formula	space group	system	theory	remark	result
tetragonal GaNi<sub>8</sub>	No. 139	-	r2SCAN	-	total magnetic moment per atom 0.46 μB per atom
cubic HgNb<sub>3</sub>	No. 223	-	rMS-RPBEl	-	cell volume per atom 18.2 Å³/atom
ordered Hf<sub>0.5</sub>Zr<sub>0.5</sub>O<sub>2</sub>	No. 7	nearest-neighbor V<sub>Zr</sub>–H<sub>i</sub> pair, an ordered alloy	HSE06	v_Zr–H_i(-5) may not be converged; v_Zr can rearrange into a lower defect	binding energy of the complex (Fermi level at the conduction band minimum, isolated defects minus complex) 0.15 eV
orthorhombic Pd<sub>2</sub>NiCo<sub>2</sub>Si<sub>10</sub>	No. 71	-	r2SCAN	-	computed electronic band gap 0.00 eV
rhombohedral TiGa<sub>2</sub>CoO<sub>6</sub>	No. 146	-	r2SCAN+U	-	ΔE<sub>f</sub> -2.30 eV per atom
Ba7B30	P4/mmm	-	r2SCAN	-	shear modulus 66 GPa; modulus of elasticity 151 GPa
orthorhombic ordered Ga<sub>0.2</sub>Al<sub>0.8</sub>P	No. 44	-	r2SCAN	signs depend on the cell's orientation	bare electronic contribution to r<sub>13</sub> -1.40 pm/V; bare electronic contribution to r<sub>51</sub> -1.40 pm/V; bare electronic contribution to r<sub>42</sub> 1.35 pm/V; bare electronic contribution to r<sub>23</sub> 1.35 pm/V; bare electronic contribution to r<sub>33</sub> -0.03 pm/V
orthorhombic Bi-2212	No. 37	-	r2SCAN+U+rVV10	-	Bi 6s orbital occupancy per atom 1.6; band center ε_6s − E<sub>VBM</sub> of occupied Bi states -10.57 eV; Bi 6p orbital occupancy per atom 1.6; band center ε_6p − E<sub>VBM</sub> of occupied Bi states -5.23 eV; Cu 3d orbital occupancy per atom 9.2; band center ε_3d − E<sub>VBM</sub> of occupied Cu states -4.06 eV
CoRh4Ir4	I4/mmm	-	r2SCAN	-	principal component of the electric field gradient at the cobalt site 1.04 ×10²¹ V/m²; asymmetry parameter η of the Co EFG tensor 0.00; magnitude of e²qQ/h at the Co site 10.6 MHz; highest Co NQR frequency 2.27 MHz; principal component of the electric field gradient at the rhodium site -0.94 ×10²¹ V/m²
ZrPtGa	P63/mmc	+1.5% uniaxial strain along [11-20]	PBEsol	-	lowest optical-branch frequency at the BZ center (negative for an imaginary mode) 65.62 cm⁻¹
monoclinic palladium acetate	No. 11	-	r2SCAN+rVV10	-	electron mass parallel to the b-axis 4.0 m0
orthorhombic CdAg<sub>2</sub>SiTe<sub>2</sub>Se<sub>2</sub>	No. 42	-	HSE06	-	computed electronic band gap 0.93 eV
monoclinic SnBiBS<sub>4</sub>	No. 4	V<sub>S</sub> defect, site 2a at 0.1 0.48 0.92	r2SCAN+rVV10 with HSE06 band edges	further charges may be stable	full width at half maximum of the emission band at 300 K for electron capture at charge +1 0.41 eV
monoclinic SnIn<sub>7</sub>Pt<sub>4</sub>Rh<sub>2</sub>	No. 6	+1.6% uniaxial strain along [100], other dimensions held	PBEsol	-	computed electronic band gap 0.00 eV
tetragonal Ir<sub>2</sub>RhNb<sub>3</sub>	No. 123	-	r2SCAN	-	Nb-4d N(E<sub>F</sub>) per eV per Nb atom 0.94; Rh-4d N(E<sub>F</sub>) per eV per Rh atom 0.42; Ir-5d N(E<sub>F</sub>) per eV per Ir atom 0.41
Ca6Sb2AsP	P21/c	Sb vacancy	r2SCAN+rVV10 with HSE06 band edges	-	ZPL (e⁻ capture at q = +2) 0.85 eV; reorganisation energy λ for electron capture by a centre of charge +2 0.31 eV; mean phonon energy ħω for electron capture at q = +2 20 meV; Huang–Rhys factor (lower bound) for electron capture in the +2 charge state 15.8; classical nonradiative multiphonon (NMP) barrier for electron capture in charge state +2 0.24 eV; luminescence band maximum for radiative capture of an electron by the defect with charge +2 0.54 eV